First-principles data

crystal & space group & case & functional & remark & result \\
\hline
Ir$_3$Cr$_2$B$_5$ & Imm2 & neutral Ir monovacancy (V$_\text{Ir}$) (4-fold site), 50 atoms/cell & DFT-r2SCAN & - & density of states within about 0.4 eV of the Fermi level 0.499 states/eV per atom \\
WMo$_2$V$_8$Hf & P3m1 & at 10 gigapascals & DFT-r2SCAN & - & density of states within about 0.4 eV of the Fermi level 0.674 states/eV per atom \\
MoCrSi$_2$C$_4$ & P3m1 & - & DFT-PBEsol & - & density of states within about 0.4 eV of the Fermi level 0.303 states/eV per atom; spin polarisation near the Fermi level 15.23 %; largest spin moment on one atom 1.862 μB \\
Pd$_{14}$NbSc & P4/mmm & - & DFT-HSE06 & - & density of states within about 0.4 eV of the Fermi level 0.592 states/eV per atom \\
ZrBi & P213 & (001) surface, 11.5 Å film & r2SCAN+rVV10+SOC & - & density of states within about 0.4 eV of the Fermi level 0.614 states/eV per atom \\
Pd$_2$PtCo$_3$ & P3m1 & - & DFT-HSE06 & doubtful: the cells may be in different spin or electronic states, so their differences needn't come from the stated change & density of states within about 0.4 eV of the Fermi level 0.466 states/eV per atom; spin polarisation near the Fermi level -48.19 %; largest spin moment on one atom 2.387 μB \\
Fe$_7$Zr$_4$Ge$_6$ & Im$\bar{3}$m & - & SOGGA11 & doubtful & density of states within about 0.4 eV of the Fermi level 0.900 states/eV per atom; spin polarisation near the Fermi level -27.58 %; largest spin moment on one atom 1.240 μB \\
Fe$_2$YbGe$_2$ & I4/mmm & without spin polarization & DFT (LDA) & - & density of states within about 0.4 eV of the Fermi level 3.098 states/eV per atom \\
Hf4NbS8Te2 & P3m1 & +2% uniaxial strain along [11-20], other dimensions held & DFT (LDA) & - & density of states within about 0.4 eV of the Fermi level 0.305 states/eV per atom \\
MoW$_2$ZrSe$_3$S$_5$ & Pm & +0.5% axial strain in the [100] direction & GAM & - & density of states within about 0.4 eV of the Fermi level 0.297 states/eV per atom \\
Cu3Au-type SnNi$_3$ & - & W atom occupying a Ni lattice site (W$_\text{Ni}$), sublattice concentration 1/24 & DFT-PBEsol & - & density of states within about 0.4 eV of the Fermi level 0.750 states/eV per atom \\
CuBaSi & P4/nmm & neutral Si monovacancy (V$_\text{Si}$), 24 atoms/cell & DFT-PBEsol & - & density of states within about 0.4 eV of the Fermi level 0.585 states/eV per atom \\
Ru$_2$LaAsSi & I4mm & - & r2SCAN+rVV10 & - & density of states within about 0.4 eV of the Fermi level 0.405 states/eV per atom \\
TaSn3Se8 & P-3m1 & neutral Se-on-Sn antisite (site 1 of 2), 36-atom cell & r2SCAN+D3(BJ) & - & density of states within about 0.4 eV of the Fermi level 0.207 states/eV per atom \\
9R-RuBaO$_3$ & - & In atom occupying a Ru lattice site (In$_\text{Ru}$) (site 1 of 2), sublattice concentration 1/6 & r2SCAN+SOC & - & density of states within about 0.4 eV of the Fermi level 0.562 states/eV per atom \\
Y$_3$PSb$_2$ & Fmmm & - & r2SCAN-L & - & density of states within about 0.4 eV of the Fermi level 0.113 states/eV per atom \\
BiSn$_5$Y$_8$ & I$\bar{4}$ & neutral Sn monovacancy (V$_\text{Sn}$) (site 2 of 2), 28 atoms/cell & HISS & - & density of states within about 0.4 eV of the Fermi level 0.678 states/eV per atom \\
inverse trirutile V$_2$WO$_6$ & - & N atom occupying an O lattice site (N$_\text{O}$) (site 2 of 2), 4.17% N substitution & OFR2 & - & density of states within about 0.4 eV of the Fermi level 0.399 states/eV per atom; spin polarisation near the Fermi level 92.97 %; net spin moment of the cell 15 μB; largest spin moment on one atom 1.736 μB \\
ZrHf$_2$Co$_6$Si$_6$ & C2/m & neutral antisite Co on the Si sublattice (Co$_\text{Si}$) (site 1 of 3), 30 atoms/cell & DFT-r2SCAN & - & density of states within about 0.4 eV of the Fermi level 0.523 states/eV per atom \\
Pd3Au3Ag3InSn5 & R3 & - & DFT-PBEsol & - & density of states within about 0.4 eV of the Fermi level 0.295 states/eV per atom \\
Co3Au3Sn2 & Pm & +1% uniaxial strain along [010] & DFT-HSE06 & - & density of states within about 0.4 eV of the Fermi level 0.276 states/eV per atom; largest spin moment on one atom 1.896 μB \\
Zn$_2$Au$_3$Cu$_3$Ba$_8$ & P1 & - & r2SCAN+D3(BJ)-ATM & - & density of states within about 0.4 eV of the Fermi level 0.756 states/eV per atom \\
In$_3$Te$_4$ & R$\bar{3}$m & Au atom occupying an In lattice site (Au$_\text{In}$) (site 2 of 2), sublattice concentration 1/12 & rVV10 & doubtful & density of states within about 0.4 eV of the Fermi level 0.404 states/eV per atom \\
Zr$_5$N$_5$O$_2$ & C2/m & neutral Zr monovacancy (V$_\text{Zr}$) (next to 5 N and 1 O), 36 atoms/cell & DFT-HSE06 & doubtful: the average over energy may be far from the value at the Fermi level itself, and can even change the other way & density of states within about 0.4 eV of the Fermi level 0.080 states/eV per atom \\
Ti3TaAl2C2 & P3m1 & Nb substituting for Ti (site 2 of 3), 1 in 12 & SOGGA & - & density of states within about 0.4 eV of the Fermi level 0.363 states/eV per atom \\
ZrRhCuSi2 & I-4m2 & neutral Zr-on-Rh antisite, 25-atom cell & DFT-r2SCAN & - & density of states within about 0.4 eV of the Fermi level 0.437 states/eV per atom \\